According to a fit to the RPA's screening (on r²SCAN's bands), GaAlAs2 [R3m] has an inverse range of the screening of 1.18 Å⁻¹. According to GGA-PBEsol, W3Ta [Cmmm] has a lowest optical phonon at the zone centre (negative if imaginary) of 95.88 cm⁻¹, an electron-phonon coupling constant λ of 0.194 and an electrons' mean free path at 300 K of 23.70 nm. According to PET-OMAD-S (machine-learned potential), AlGaInP3 [P3m1] has a shear modulus (Hill average) of 36.59 GPa, a Young's modulus (Hill average) of 94.28 GPa, an elastic constant C11 of 128.9 GPa, an elastic constant C12 of 49.58 GPa, an elastic constant C13 of 41.30 GPa and an elastic constant C33 of 145.8 GPa. At the r²SCAN+rVV10 level, MgPdF4 [Cmmm] (+2% biaxial strain in the (010) plane) shows a theoretical band gap of 0.0 eV. At the HSE06 with spin-orbit coupling level, BiCsF4 [Pnma] shows a valley splitting of the valence edge in HSE06 of 0.000 meV. At the r²SCAN+rVV10 level, sodium potassium niobate [R3] shows a lowest optical vibration at Γ of 87 cm⁻¹ and a highest vibration at Γ, with the longitudinal shift of 926 cm⁻¹. According to MACE-MPA-0 (machine-learned potential), Na6SiSe [P-6m2] has a bulk modulus of 17 GPa. At the r²SCAN level, RhNb2B2H [P4/mbm] shows a formation energy of -0.6 eV/atom. At the PET-OMAD-S+D3(BJ) (machine-learned potential) level, a two-dimensional crystal of Bi2Sb2SeS3Te2 [Pm] (1-layer slab) shows a cleavage energy of 0.6 J/m2. According to r²SCAN+D4, YNbN2I2 [P2/c] has a formation energy of -1.4 eV/atom. At the r²SCAN level, Be2CuNi2Co2 [I4/mmm] shows a density of 7.67 g/cm³, a cohesive energy of 4.43 eV/atom and a states at Fermi level of 0.485 per eV per atom. At the HSE (33% exact exchange) defect and phase energies in mass action level, ZnTe with 11% ZnSe, doped with 10^20.35 cm⁻³ Li and 10^20.2 cm⁻³ Al, grown at 1000 °C with anion share 0.8 shows a log10 of the solubility per cm³ of 20.59 and a supersaturation of -0.0739 eV. According to PET-MAD-S 1.6 (machine-learned potential), yttrium monoarsenide [Fm-3m] (at the lattice parameters of ScAs) (remark: without LO-TO splitting) has a highest zone-center phonon frequency of 247 cm-1. According to GGA-PBEsol, Cd2CaP2 [P-3m1] (under biaxial strain of -1.2% in the (0001) plane) has a lowest optical phonon at the zone centre (negative if imaginary) of 79.44 cm⁻¹, a mean lattice thermal conductivity at 300 K of 3.671 W/(m K), a lattice thermal conductivity across the c axis at 300 K of 3.917 W/(m K), a lattice thermal conductivity along the c axis at 300 K of 3.178 W/(m K) and a mean lattice thermal conductivity at 300 K with a single isotope of each element of 3.720 W/(m K). According to rVV10, a two-dimensional crystal of MoSeTe [Pnma] (2L) has a cleavage energy of 0.4 J/m2. Experimentally, Cu2OCl2 (Fddd) has an ordered moment of 0.66 μB (single crystal, for Cu, single-crystal neutron diffraction). At the GGA-PBE level, Cu2OCl2 [I4_1/amd] shows a largest atomic moment of 0.44 μB, a magnetisation of 0.00 T, a size of the spin polarisation at Fermi level of 0.0 % and a lead of parallel spins over the best other order of -33 meV per magnetic atom.